DFT results

compound, space group, method, V_zz at the Li nucleus [×10²¹ V/m²], lithium electric field gradient (EFG) asymmetry parameter, magnitude of e²qQ/h at the Li site [MHz], max. NQR freq. (Li) [MHz]
Li2Ba3UO6, No. 12, r²SCAN+U, 0.35, 0.04, 0.340, 0.170